Calculated properties

r²SCAN on a learned potential's paths predicts that Ba migration by the interstitial mechanism in BaZrWO6 (P-31c) (charge: 2, path: the easiest that leads in all three directions) has an E_m (3D) of 3.53 eV.
r²SCAN+rVV10 on a learned potential's paths predicts that migration of the calcium vacancy in calcium copper antimonide (Ca6CuSb2) (#189) (path: the easiest that leads in all three directions) has an E_m (3D) of 0.64 eV.
r²SCAN+U on a learned potential's paths gives migration of the lithium vacancy in lithium manganese iron fluoride (LiMnFeF6) (#150) (ion charge: 1, path: the easiest that leads in all three directions) an E_m (3D) of 1.57 eV.
r²SCAN on a learned potential's paths predicts that migration of the silver vacancy in Ag3(NO3)2(N3) (#36) (ion charge: 1, path: the easiest that leads in all three directions) has an E_m (3D) of 0.85 eV.